First-principles data

We ran HSE06 on As7 Bi1 Se12 in Pm, No. 6 and found that its average distance from Bi to its 7 nearest neighbors is 3.085 Å and its average distance from As to its 7 nearest neighbors is 2.990 Å.